## TlAgI2 (I4/mcm)
DD-RSH-CAM with spin-orbit coupling results
theoretical DD-RSH-CAM minimum direct gap minus fundamental gap: 0.00 eV

## AlPO4 (P32)
DD-RSH-CAM results
theoretical DD-RSH-CAM minimum direct gap minus fundamental gap: 0.00 eV

## MgMoTeO6 (P21212)
DD-RSH-CAM with spin-orbit coupling results
theoretical DD-RSH-CAM minimum direct gap minus fundamental gap: 0.12 eV

## wurtzite-kesterite Ag2ZnSiS4
DD-RSH-CAM with spin-orbit coupling results
theoretical DD-RSH-CAM minimum direct gap minus fundamental gap: 0.13 eV